{"formula": "lead sulfide", "sg": "P63mc, No. 186", "xc": "r2SCAN+rVV10", "Pb-projected ⟨ω_ph⟩ [cm-1]": 62, "S-projected ⟨ω_ph⟩ [cm-1]": 166}
{"formula": "orthorhombic SiP", "sg": "Cmc21", "xc": "r2SCAN+rVV10", "Si-projected ⟨ω_ph⟩ [cm-1]": 353, "P-projected ⟨ω_ph⟩ [cm-1]": 295}
{"formula": "Ca2As", "sg": "I4/mmm, No. 139", "xc": "r2SCAN+rVV10", "average phonon wavenumber [cm-1]": 146, "first-moment Debye temperature [K]": 279, "largest gap in the vibrational density of states (VDOS) [cm-1]": 0, "vibrational zero-point energy [meV per atom]": 27.1, "gravimetric heat capacity at constant volume (298 K) [J g⁻¹ K⁻¹]": 0.461}
{"formula": "CuNiInF6", "sg": "P-31c, No. 163", "xc": "r2SCAN+U", "Cu-projected ⟨ω_ph⟩ [cm-1]": 105, "Ni-projected ⟨ω_ph⟩ [cm-1]": 227, "In-projected ⟨ω_ph⟩ [cm-1]": 168, "F-projected ⟨ω_ph⟩ [cm-1]": 280}
{"formula": "Ta2AlC MAX phase", "xc": "DFT-r2SCAN", "Ta-projected ⟨ω_ph⟩ [cm-1]": 158, "Al-projected ⟨ω_ph⟩ [cm-1]": 264, "C-projected ⟨ω_ph⟩ [cm-1]": 647}
{"formula": "Ag2TeS3", "sg": "Cc, No. 9", "xc": "DFT-r2SCAN", "Ag-projected ⟨ω_ph⟩ [cm-1]": 63, "Te-projected ⟨ω_ph⟩ [cm-1]": 125, "S-projected ⟨ω_ph⟩ [cm-1]": 218}
{"formula": "Er3Ag3Ga8", "sg": "Immm, No. 71", "xc": "DFT-r2SCAN", "Er-projected ⟨ω_ph⟩ [cm-1]": 89, "Ag-projected ⟨ω_ph⟩ [cm-1]": 106, "Ga-projected ⟨ω_ph⟩ [cm-1]": 151}
{"formula": "GdRuO4", "sg": "C2/c, No. 15", "xc": "DFT-r2SCAN", "Gd-projected ⟨ω_ph⟩ [cm-1]": 131, "Ru-projected ⟨ω_ph⟩ [cm-1]": 256, "O-projected ⟨ω_ph⟩ [cm-1]": 430}
{"formula": "YSb5O12", "sg": "R-3m, No. 166", "xc": "DFT-r2SCAN", "Y-projected ⟨ω_ph⟩ [cm-1]": 101, "Sb-projected ⟨ω_ph⟩ [cm-1]": 217, "O-projected ⟨ω_ph⟩ [cm-1]": 449}
{"formula": "Zr2Ni2AlBi", "sg": "I-42d, No. 122", "xc": "DFT-r2SCAN", "Zr-projected ⟨ω_ph⟩ [cm-1]": 173, "Ni-projected ⟨ω_ph⟩ [cm-1]": 195, "Al-projected ⟨ω_ph⟩ [cm-1]": 277, "Bi-projected ⟨ω_ph⟩ [cm-1]": 112}
{"formula": "potassium tetraselenoantimonate", "sg": "R3c, No. 161", "xc": "r2SCAN+rVV10", "K-projected ⟨ω_ph⟩ [cm-1]": 109, "Sb-projected ⟨ω_ph⟩ [cm-1]": 158, "Se-projected ⟨ω_ph⟩ [cm-1]": 118}
{"formula": "EuIr4In2Ge4", "sg": "I-42m, No. 121", "xc": "DFT-r2SCAN", "Eu-projected ⟨ω_ph⟩ [cm-1]": 83, "Ir-projected ⟨ω_ph⟩ [cm-1]": 132, "In-projected ⟨ω_ph⟩ [cm-1]": 124, "Ge-projected ⟨ω_ph⟩ [cm-1]": 193}
{"formula": "ferrobustamite (Ca5FeSi6O18)", "xc": "r2SCAN+U", "Ca-projected ⟨ω_ph⟩ [cm-1]": 225, "Fe-projected ⟨ω_ph⟩ [cm-1]": 190, "Si-projected ⟨ω_ph⟩ [cm-1]": 593, "O-projected ⟨ω_ph⟩ [cm-1]": 491}
{"formula": "CaFe2O4-type BaDy2O4", "xc": "DFT-r2SCAN", "Ba-projected ⟨ω_ph⟩ [cm-1]": 113, "Dy-projected ⟨ω_ph⟩ [cm-1]": 140, "O-projected ⟨ω_ph⟩ [cm-1]": 365}
{"formula": "MgP2", "sg": "P43212, No. 96", "xc": "DFT-r2SCAN", "Mg-projected ⟨ω_ph⟩ [cm-1]": 241, "P-projected ⟨ω_ph⟩ [cm-1]": 288}
{"formula": "Zn2SnTe4", "sg": "P-42m, No. 111", "xc": "r2SCAN+rVV10", "Zn-projected ⟨ω_ph⟩ [cm-1]": 135, "Sn-projected ⟨ω_ph⟩ [cm-1]": 130, "Te-projected ⟨ω_ph⟩ [cm-1]": 104}
{"formula": "YAlO2S", "sg": "P4mm, No. 99", "xc": "DFT-r2SCAN", "Y-projected ⟨ω_ph⟩ [cm-1]": 195, "Al-projected ⟨ω_ph⟩ [cm-1]": 385, "O-projected ⟨ω_ph⟩ [cm-1]": 471, "S-projected ⟨ω_ph⟩ [cm-1]": 255}
{"formula": "K2PdH4", "sg": "I4/mmm, No. 139", "xc": "DFT-r2SCAN", "K-projected ⟨ω_ph⟩ [cm-1]": 106, "Pd-projected ⟨ω_ph⟩ [cm-1]": 110, "H-projected ⟨ω_ph⟩ [cm-1]": 1010}
{"formula": "YbClF", "sg": "P4/nmm", "xc": "DFT-r2SCAN", "Yb-projected ⟨ω_ph⟩ [cm-1]": 92, "Cl-projected ⟨ω_ph⟩ [cm-1]": 172, "F-projected ⟨ω_ph⟩ [cm-1]": 278}
{"formula": "Na3TlBr6", "sg": "P21/c", "xc": "r2SCAN+rVV10", "Na-projected ⟨ω_ph⟩ [cm-1]": 128, "Tl-projected ⟨ω_ph⟩ [cm-1]": 83, "Br-projected ⟨ω_ph⟩ [cm-1]": 90}
{"formula": "MnV3S8", "sg": "P63mc, No. 186", "xc": "DFT-r2SCAN", "average phonon wavenumber [cm-1]": 234, "first-moment Debye temperature [K]": 449, "largest gap in the vibrational density of states (VDOS) [cm-1]": 44, "vibrational zero-point energy [meV per atom]": 43.5, "gravimetric heat capacity at constant volume (298 K) [J g⁻¹ K⁻¹]": 0.574}
{"formula": "MgSe2", "sg": "Pnnm, No. 58", "xc": "DFT-r2SCAN", "Mg-projected ⟨ω_ph⟩ [cm-1]": 220, "Se-projected ⟨ω_ph⟩ [cm-1]": 142}
{"formula": "Sr4OBr6", "sg": "P63mc, No. 186", "xc": "r2SCAN+rVV10", "Sr-projected ⟨ω_ph⟩ [cm-1]": 114, "O-projected ⟨ω_ph⟩ [cm-1]": 353, "Br-projected ⟨ω_ph⟩ [cm-1]": 97}
{"formula": "CuS2O6F2", "sg": "P-1", "xc": "r2SCAN+rVV10", "Cu-projected ⟨ω_ph⟩ [cm-1]": 193, "S-projected ⟨ω_ph⟩ [cm-1]": 684, "O-projected ⟨ω_ph⟩ [cm-1]": 525, "F-projected ⟨ω_ph⟩ [cm-1]": 359}
{"formula": "Ca(N3)2·2H2O", "sg": "P21/c, No. 14", "xc": "r2SCAN+rVV10", "Ca-projected ⟨ω_ph⟩ [cm-1]": 198, "O-projected ⟨ω_ph⟩ [cm-1]": 409, "N-projected ⟨ω_ph⟩ [cm-1]": 648, "H-projected ⟨ω_ph⟩ [cm-1]": 1655}
{"formula": "rubidium germanium bromide", "sg": "Pna21, No. 33", "xc": "r2SCAN+rVV10", "Rb-projected ⟨ω_ph⟩ [cm-1]": 61, "Ge-projected ⟨ω_ph⟩ [cm-1]": 134, "Br-projected ⟨ω_ph⟩ [cm-1]": 82}
{"formula": "bis(hydrazine)manganese(II) chloride", "sg": "C2/m, No. 12", "xc": "r2SCAN+rVV10", "Mn-projected ⟨ω_ph⟩ [cm-1]": 160, "N-projected ⟨ω_ph⟩ [cm-1]": 625, "H-projected ⟨ω_ph⟩ [cm-1]": 1793, "Cl-projected ⟨ω_ph⟩ [cm-1]": 136}
{"formula": "LaMg3As3", "sg": "R-3, No. 148", "xc": "r2SCAN+rVV10", "La-projected ⟨ω_ph⟩ [cm-1]": 104, "Mg-projected ⟨ω_ph⟩ [cm-1]": 236, "As-projected ⟨ω_ph⟩ [cm-1]": 148}
{"formula": "CuAl", "sg": "Pnma, No. 62", "xc": "DFT-r2SCAN", "Cu-projected ⟨ω_ph⟩ [cm-1]": 158, "Al-projected ⟨ω_ph⟩ [cm-1]": 260}
{"formula": "Bi3GaS6", "sg": "Cmc21", "xc": "r2SCAN+rVV10", "Bi-projected ⟨ω_ph⟩ [cm-1]": 69, "Ga-projected ⟨ω_ph⟩ [cm-1]": 177, "S-projected ⟨ω_ph⟩ [cm-1]": 215}
{"formula": "Na2PtS2", "sg": "Cmc21, No. 36", "xc": "DFT-r2SCAN", "Na-projected ⟨ω_ph⟩ [cm-1]": 150, "Pt-projected ⟨ω_ph⟩ [cm-1]": 119, "S-projected ⟨ω_ph⟩ [cm-1]": 254}
{"formula": "CaIrSn2", "sg": "Cmcm, No. 63", "xc": "DFT-r2SCAN", "Ca-projected ⟨ω_ph⟩ [cm-1]": 166, "Ir-projected ⟨ω_ph⟩ [cm-1]": 106, "Sn-projected ⟨ω_ph⟩ [cm-1]": 128}